Simulation summary

With PET-MAD-S 1.6 (machine-learned potential), we obtain for Ag2CdSnSeSTe2 (space group Cm) a unit cell volume of 478.3 Å³ and a number of atoms in the cell of 16.

Calculations on Ga$_2$ScB$_2$N$_5$ (space group No. 160) with DFT (r2SCAN) yield a unit-cell volume (hexagonal axes) of 293.2 Å³ and a number of atoms in the cell of 30.

Calculations on KRh2In4 (space group P4/mmm) with DFT (PBE) yield a unit cell volume of 186.2 Å³ and a number of atoms in the cell of 7.

Calculations on Sb$_7$GaAs$_8$ (space group No. 6) with PET-MAD-S 1.6 (machine-learned potential) yield a conventional cell volume of 410.4 Å³, a number of atoms in the cell of 16 and a volume per atom of 25.65 Å³.

Calculations on Ag$_3$ScZrTe$_5$ (space group No. 62) with r²SCAN+rVV10 yield a unit-cell volume (Z = 4) of 1047 Å³.

With WC, we obtain for L21 TaFe$_2$Al a cell volume (Z = 4) of 202.2 Å³ and a volume per atom of 12.64 Å³.

With PET-OMAD-S (machine-learned potential), we obtain for ordered Cd$_{0.25}$Hg$_{0.75}$Te (space group No. 215) a conventional cell volume (8 atoms) of 276.4 Å³.

Calculations on LaYTiO$_5$ (space group No. 14) with DFT (r2SCAN) yield a cell volume V of 417.3 Å³ and a number of atoms in the cell of 32.